Simulation summary

Crystal	Space group	Functional	Result
AgAuIn4	P4/mmm	r2SCAN	mean Bader charge on silver atoms -0.62 e; mean Bader charge on gold atoms -1.09 e; mean Bader charge on indium atoms 0.43 e
PrZn2	Imma	r2SCAN	mean Bader charge on praseodymium atoms 1.33 e; mean Bader charge on zinc atoms -0.66 e
triclinic GaPTeS3	P1, #1	r2SCAN+rVV10	mean Bader charge on gallium atoms 1.12 e; mean Bader charge on phosphorus atoms 1.04 e; mean Bader charge on tellurium atoms -0.01 e; mean Bader charge on sulfur atoms -0.72 e
MgScNpO6	P-31c	r2SCAN	mean Bader charge on magnesium atoms 1.76 e; mean Bader charge on scandium atoms 2.18 e; mean Bader charge on neptunium atoms 2.92 e; mean Bader charge on oxygen atoms -1.14 e
triclinic Mn(H2PO4)2·4H2O	P-1, #2	r2SCAN+U+rVV10	mean Bader charge on manganese atoms 1.64 e; mean Bader charge on hydrogen atoms 0.65 e; mean Bader charge on phosphorus atoms 3.88 e; mean Bader charge on oxygen atoms -1.43 e
tetragonal La2Ni4Ga3Sn	P-4m2, #115	r2SCAN	mean Bader charge on lanthanum atoms 1.53 e; mean Bader charge on nickel atoms -0.62 e; mean Bader charge on gallium atoms -0.15 e; mean Bader charge on tin atoms -0.12 e
Cu2InAlSe2S2	P1	r2SCAN	mean Bader charge on copper atoms 0.48 e; mean Bader charge on indium atoms 1.22 e; mean Bader charge on aluminum atoms 2.27 e; mean Bader charge on selenium atoms -1.05 e; mean Bader charge on sulfur atoms -1.18 e
LaCo2AlC	Cmcm	r2SCAN	mean Bader charge on lanthanum atoms 1.58 e; mean Bader charge on cobalt atoms -0.82 e; mean Bader charge on aluminum atoms 1.22 e; mean Bader charge on carbon atoms -1.15 e
tetragonal VRh5Zn2	I4/mmm, #139	r2SCAN	mean Bader charge on vanadium atoms 1.31 e; mean Bader charge on rhodium atoms -0.41 e; mean Bader charge on zinc atoms 0.38 e
orthorhombic Au4Ge	Cmmm, #65	r2SCAN	mean Bader charge on gold atoms -0.16 e; mean Bader charge on germanium atoms 0.62 e
orthorhombic La3InSb	Fmmm, #69	r2SCAN+rVV10	mean Bader charge on lanthanum atoms 1.06 e; mean Bader charge on indium atoms -1.54 e; mean Bader charge on antimony atoms -1.64 e
tetragonal Cu2CrSiS4	I-42m, #121	r2SCAN	mean Bader charge on copper atoms 0.54 e; mean Bader charge on chromium atoms 1.19 e; mean Bader charge on silicon atoms 2.66 e; mean Bader charge on sulfur atoms -1.23 e
orthorhombic RbAgMnTe2	Cmme, #67	r2SCAN+rVV10	mean Bader charge on rubidium atoms 0.81 e; mean Bader charge on silver atoms 0.07 e; mean Bader charge on manganese atoms 0.90 e; mean Bader charge on tellurium atoms -0.89 e
tetragonal HfRu2Zn	P4/mmm, #123	r2SCAN	mean Bader charge on hafnium atoms 1.59 e; mean Bader charge on ruthenium atoms -0.90 e; mean Bader charge on zinc atoms 0.22 e
trigonal Pt2SbSe3	P-3m1, #164	r2SCAN	mean Bader charge on platinum atoms -0.11 e; mean Bader charge on antimony atoms 0.63 e; mean Bader charge on selenium atoms -0.14 e
cubic ordered Mg0.75Hg0.25Te	P-43m, #215	r2SCAN+rVV10	mean Bader charge on magnesium atoms 1.60 e; mean Bader charge on mercury atoms 0.20 e; mean Bader charge on tellurium atoms -1.25 e
SrAg2SnGe	I4mm	r2SCAN	mean Bader charge on strontium atoms 1.41 e; mean Bader charge on silver atoms -0.32 e; mean Bader charge on tin atoms -0.27 e; mean Bader charge on germanium atoms -0.51 e
monoclinic Sc6C2ON2	C2/m, #12	r2SCAN	mean Bader charge on scandium atoms 1.71 e; mean Bader charge on carbon atoms -2.17 e; mean Bader charge on oxygen atoms -1.49 e; mean Bader charge on nitrogen atoms -1.94 e
cubic YMnRh2	Fm-3m, #225	r2SCAN	mean Bader charge on yttrium atoms 1.62 e; mean Bader charge on manganese atoms 0.65 e; mean Bader charge on rhodium atoms -1.13 e
V4RuIr5	P4/mmm	r2SCAN	mean Bader charge on vanadium atoms 1.16 e; mean Bader charge on ruthenium atoms 0.27 e; mean Bader charge on iridium atoms -0.98 e
monoclinic Sr5Ir2Zn5	C2/m, #12	r2SCAN	mean Bader charge on strontium atoms 1.31 e; mean Bader charge on iridium atoms -1.64 e; mean Bader charge on zinc atoms -0.65 e
Ta7Ir	Pm-3	r2SCAN	mean Bader charge on tantalum atoms 0.33 e; mean Bader charge on iridium atoms -2.28 e
orthorhombic Ca3AlSn2	Pnma, #62	r2SCAN	mean Bader charge on calcium atoms 1.35 e; mean Bader charge on aluminum atoms 0.26 e; mean Bader charge on tin atoms -2.15 e
pyrochlore Er2Sn2O7	-	r2SCAN	mean Bader charge on erbium atoms 2.25 e; mean Bader charge on tin atoms 2.58 e; mean Bader charge on oxygen atoms -1.38 e